Computed values

Ce2 Eu1 S8 Si2 [Cc, No. 9] by r2SCAN → ΔE_hull 0.0 meV/atom, cohesive energy 5.04 eV per atom, density 3.90 g/cm3
Cr1 F6 [R-3, No. 148] by r2SCAN+rVV10 → ΔE_hull 0.0 meV/atom, cohesive energy 3.47 eV per atom, density 3.27 g/cm3
NaY(BH4)4 [Cmcm], holes by r2SCAN + SOC → peak τ-scaled power factor σS²/τ at 300 K 13 ×10¹⁰ W/(m K² s), peak τ-scaled power factor σS²/τ at 600 K 14 ×10¹⁰ W/(m K² s), peak τ-scaled power factor σS²/τ at 900 K 13 ×10¹⁰ W/(m K² s)
Ge1 Mn1 Pd5 [P4/mmm, No. 123] by r2SCAN → modulus of rigidity (G) 57.9 GPa, E 155 GPa, Poisson ratio (ν) 0.34, density 10.1 g/cm3, bulk modulus −V(∂P/∂V) 158 GPa, universal anisotropy 0.41
LiBa3Ru2O9 [P-3m1], neutral Ba vacancy (site 2 of 2), 30-atom cell by r2SCAN → D(E) averaged from about 0.4 eV below to about 0.4 eV above E_F 0.634 states/eV per atom
V0.75Mn0.25O2 [Pnma, No. 62], chemically disordered alloy by r2SCAN+U → mixing energy -13.8 meV/atom, symmetric Margules parameter W -0.220 eV per shared site, net spin moment m_s 0.50 Bohr magnetons per atom, density 4.36 g/cm3, deviation from Vegard's law, (V − V_Vegard)/V_Vegard 1.4 %
Cr1 O24 P6 Ta3 [R3, No. 146] by r2SCAN+U and HSE06 → static dielectric constant 9.0
chalcopyrite CuAlTe2 by HSE06 → computed lowest direct bandgap 2.27 eV, computed band gap including spin-orbit coupling 2.04 eV [expt.: band gap = 2.06 eV (chalcopyrite, 300 K), band gap = 2.06 eV]
Mg4 Nb1 Rh5 [P4/mmm, No. 123] by r2SCAN → modulus of rigidity (G) 63.5 GPa, E 164 GPa, Poisson ratio (ν) 0.29, density 7.73 g/cm3, bulk modulus −V(∂P/∂V) 133 GPa, universal anisotropy 0.27
Er1 N3 O9 [P21/c, No. 14] by r2SCAN+rVV10 → enthalpy of formation -1.10 eV per atom
C20H18F8I2N4O2 [P-1] by r2SCAN+rVV10 → electron effective mass m_n* (density of states) 7.0 m0, effective density of states in the conduction band at 300 K 4.7e+20 cm⁻³, splitting between the lowest and second-lowest conduction bands 0.01 eV, hole effective mass m_p* 11 m0, m_dh* 6.7 m0, effective density of states in the valence band at 300 K 4.4e+20 cm⁻³
B4 C1 Nb1 Zr5 [C2/m, No. 12] by HSE03 → computed band gap E_g 0.00 eV